Calculated properties

## MgSe2Sn [#186]
LDA results
softest optical mode frequency at q = 0 (negative if unstable): 21.45 1/cm

## CsNaSeTe [#156]
PET-OMat-S (machine-learned potential) results
enthalpy of formation: -0.8 eV atom⁻¹

## Ba6Mn5O15 [#155]
r²SCAN+U results
band-gap shift per unit pressure: 3.9 meV/GPa
computed dE_g/d ln V: -0.40 eV
computed change in the smallest direct energy gap per unit volumetric strain: -0.46 eV
normalized volume derivative of the magnetic moment, (V/M)(dM/dV): 0.27
bulk modulus of elasticity: 104 GPa

## non-crystalline SiSrOx (Si:Sr = 81:19)
r²SCAN results
remark: a learned potential made the glass
formation energy E_f: -2.988 eV atom⁻¹

## Y5IrPd2 [Pbam]
r²SCAN results
V_zz(Pd): -1.70 ×10²¹ V/m²
palladium electric field gradient (EFG) asymmetry parameter: 0.33
Pd quadrupolar coupling constant C_Q (absolute value): 27.1 MHz
highest ν_NQR(Pd): 7.97 MHz

## Bi4MgTe7 [#164]
HSE06 results
net spin moment: 0.0 μB per atom

## Nb3O8Tl [#12]
r²SCAN+rVV10 results
elastic shear modulus: 20 GPa
Young's modulus E: 54 GPa

## Na2Al2Si3O10·2H2O [#43], (100) slab, half a plane of O termination above SiOH, half a plane of O and O
r²SCAN results
displacement of surface oxygen atoms away from the middle of the slab: -0.42 Å